Simulation summary

According to the RPA on a reaction (on r²SCAN's orbitals, with some energies from r²SCAN), orthorhombic Fe4 O5 in No. 63 (remark: from its rivals) has an average discharge voltage to a 0.05 V cutoff vs. Li metal (RPA) of 1.55 V.